formula; space group; case; theory; frequency at which the normalised accumulated lattice thermal conductivity for 100 nm crystallites reaches 50% [cm-1]; frequency at which the normalised accumulated lattice thermal conductivity for 100 nm crystallites reaches 90% [cm-1]
SrGeWO6; P312; at 300 K; r2SCAN; 64; 161